Compound; Symmetry; Case; Theory; Remark; Result
PtAg3; Pm-3m, No. 221; +2% uniaxial strain along [111]; r2SCAN; doubtful: differences from other cells or methods may come from unequal k-meshes, smearings or other settings; minimum optical phonon frequency ω_min at the Γ point (imaginary modes negative) 105.7 1/cm
BiCuOS; P4/nmm, No. 129; -; PBEsol; -; E_form -0.74 eV/atom
Ta2Cr2C3; C2/m, No. 12; -; r2SCAN; -; E_form -0.40 eV/atom
K3ZnCl5; I4/mcm, No. 140; -; r2SCAN+rVV10; -; "n-type DOS effective mass 0.47 m₀; conduction-band effective DOS at 300 K 8.2e+18 cm^-3; energy difference between the first and second conduction bands 1.38 eV; effective mass of a hole (m*h) 5.1 m₀; hole DOS effective mass 3.9 m₀; VB effective density of states at 300 K 1.9e+20 cm^-3"
Rb2AgBiCl6; Fm-3m; on the lattice of Cs2AgBiCl6; r2SCAN; -; "mean NN distance 2.921 Å; mean distance between the rubidium site and the 12 closest atoms 3.820 Å"
La4HF3Cl8; Imm2, No. 44; -; HSE06+D3; -; calculated Eg (direct) 5.580 eV
Y3MgRhIr2In2; Amm2; -; r2SCAN; -; "ε2 at 3 eV excluding the intraband (Drude) term 15; ε2 at 5 eV excluding the intraband (Drude) term 7.1"
NdBi3O6; R3, No. 146; -; r2SCANh; without LO-TO splitting; highest optical phonon frequency at Γ 567 1/cm